{"compound": "Pt3ZnPbSb", "space_group": "Amm2", "method": "DFT (PBEsol)", "unit cell volume (Z = 4) [Å³]": 465.0}
{"compound": "3R β-CuCNS", "space_group": "R3m", "method": "DFT (PBEsol)", "unit cell volume (hexagonal axes) [Å³]": 199.7, "number of atoms in the cell": 12, "volume per atom [Å³]": 16.64}
{"compound": "AlNiCo₂", "space_group": "P-6m2", "method": "MACE-MPA-0 (machine-learned potential)", "unit cell volume [Å³]": 46.43, "number of atoms in the cell": 4}
{"compound": "CdCaSi", "space_group": "F-43m", "method": "DFT (PBEsol)", "unit cell volume [Å³]": 286.5, "number of formula units Z": 4, "volume per atom [Å³]": 23.88}
{"compound": "PtO", "space_group": "Pmmm", "method": "DFT (r2SCAN)", "unit cell volume [Å³]": 52.92, "number of atoms in the cell": 4, "volume per atom [Å³]": 13.23}
{"compound": "TiCoLa₂S₅", "space_group": "P2₁/c", "method": "r2SCAN+rVV10", "unit cell volume [Å³]": 729.7, "number of formula units Z": 4}
{"compound": "V₂CP MAX phase", "method": "DFT-LDA", "unit cell volume (8 atoms) [Å³]": 84.78}
{"compound": "Ta₂Ca₂O₇", "space_group": "C2", "method": "DFT (PBE)", "unit cell volume [Å³]": 4078, "number of formula units Z": 28}
{"compound": "ordered Sn₀.₅Ge₀.₅Te₂", "space_group": "P-42c", "method": "DFT (r2SCAN)", "remark": "doubtful: it relaxed to a cell whose proportions differ from the given one's by over 8%", "unit cell volume [Å³]": 448.8, "number of atoms in the cell": 12}
{"compound": "Cs₂SeSO₅", "space_group": "P1", "method": "DFT-LDA", "unit cell volume [Å³]": 199.0, "number of atoms in the cell": 9}
{"compound": "Ni₂La₃CaN₂", "space_group": "Amm2", "method": "DFT (r2SCAN)", "unit cell volume (16 atoms) [Å³]": 321.4}
{"compound": "SnSiO₄", "space_group": "P6₃", "method": "MACE-MPA-0 (machine-learned potential)", "unit cell volume [Å³]": 237.1, "number of formula units Z": 2}